When MnRuSi₂ [Pmma] is calculated with r2SCAN + spin-orbit coupling, the magnetocrystalline anisotropy energy is 0.039 meV per magnetic atom and the spin magnetization is 0.17 T.
We ran r2SCAN + spin-orbit coupling on Sc₃FeRh₄ [P4/mmm] and found that its magnetocrystalline anisotropy energy is -0.63 meV per magnetic atom.